r²SCAN run on orthorhombic V2BaO6 [C222] finished: distance to the convex hull = 0.0 meV per atom, E_coh per atom = 6.00 eV/atom, density = 3.92 g/cm3
r²SCAN run on orthorhombic Zn2Ni [Cmcm] finished: mean linear thermal expansion coefficient at room temperature within the full quasi-harmonic approximation (r2SCAN) = 17.6 ppm/°C, proportion of the positive part of the thermal expansion coefficient α at room temperature cancelled by phonons with Grüneisen parameter γ < 0, from the r2SCAN functional = 0.00 %
r²SCAN run on orthorhombic CuPtCa [Imma] finished: single-crystal elastic constant C44 = 52.0 GPa, single-crystal elastic constant C55 = 59.9 GPa, single-crystal elastic constant C66 = 35.7 GPa
r2SCAN+rVV10 run on TaN(10-11) (P-62m)/cubic YB12(100) junction finished: separation work = 3.66 J m⁻², shortest interatomic distance across the interface = 1.47 angstrom, ΔΦ (TaN relative to YB12) = -1.06 eV
r2SCAN+rVV10 run on orthorhombic Ca2SnO4(010)/cubic BaO(100) junction finished: separation work = 1.21 J m⁻², shortest interatomic distance across the interface = 2.07 angstrom, interface dipole = 2.55 eV
PBE run on monoclinic EuKPSe4 [P2_1/m] (remark: in its own antiferromagnetic order) finished: net magnetization = 0.00 Bohr magnetons per atom
r2SCAN+rVV10 shifted to the HSE06 gap run on monoclinic Sn2SrBaSe4 [P2/m] finished: index of refraction at 589 nm for light polarized perpendicular to the ab-plane = 3.29, refractive index nb at 589 nm = 3.42, a-axis refractive index at 589 nm = 3.44
r²SCAN run on Mg2Ge2As3P [C2], (101) surface finished: γ_surf = 0.73 J m⁻²
r²SCAN run on Ba3Pt2Ga2 [Immm] finished: number of electrons in occupied 5p states per Ba atom = 6.0, band center ε_5p − EF of occupied Ba states = -13.96 eV, number of electrons in occupied 5d states per Pt atom = 9.3, band center ε_5d − EF of occupied Pt states = -2.93 eV, number of electrons in occupied 4s states per Ga atom = 1.4, band center ε_4s − EF of occupied Ga states = -6.18 eV
r²SCAN run on Zn3(BO3)2 [P-1], (001) surface, ending in O over ZnB, from the bulk band edges finished: E_vac − E_CBM = 3.80 eV
r2SCAN+rVV10 run on rhombohedral CaSnH12P6O12 [R-3] finished: Pugh's ratio B/G = 1.65, vl = 3.58 km/s, transverse acoustic velocity = 2.07 km/s, average sound velocity = 2.30 km/s, Debye temperature = 300 K, κph,min = 0.82 W/(m K)
r²SCAN run on (100)-oriented tetragonal ZnLi2SiTe4 surface [I-42m] finished: γ_surf = 0.36 J m⁻²
HSE06 + spin-orbit coupling run on trigonal Bi4GeTe7 [P-3m1] finished: σ/τ (undoped, 300 K) = 0.53 ×10¹⁸ per Ω m s, σ/τ (undoped, 600 K) = 1.8 ×10¹⁸ per Ω m s, σ/τ (undoped, 900 K) = 3.7 ×10¹⁸ per Ω m s
r²SCAN run on orthorhombic RhMg4La [Pmma] finished: real part of the dielectric constant at a wavelength of 633 nm = -9.5, imaginary part of the dielectric function at 633 nm = 14
MACE-MPA-0 (machine-learned potential) run on tetragonal AuCl [I4_1/amd], +3% (001) biaxial strain finished: energy difference ΔE with respect to the unstrained lattice = 2.807 meV per atom, mean in-plane stress (negative in compression) = 0.525 GPa
r2SCAN+rVV10 run on (110)-oriented orthorhombic Al2Sr5As6 surface [Pbam], outermost layer Al, subsurface As, from the bulk band edges finished: E_vac − E_CBM = 3.88 eV